Simulation summary

r2SCAN predicts that Co1 Ti1 Y1 (No. 129) has a main component Vzz of the EFG tensor at Co of -0.54 ×10²¹ V/m², an EFG asymmetry (Co) of 0.00, a Co NQCC (absolute value) of 5.51 MHz and a highest-frequency Co NQR line of 1.18 MHz. PBEsol gives O1 Sr1 (No. 194) (under biaxial strain of -2% in the (11-20) plane) a reflectance (589 nm) of 13.11 %, an index of refraction at 589 nm of 2.135, an extinction coefficient at 589 nm of 0.000, an index of refraction at 193 nm of 1.828 and an extinction coefficient at 193 nm of 0.640. Experiment gives unstrained O1 Sr1 (Fm-3m) a refractive index of 1.802 (long-wavelength limit, n infinity).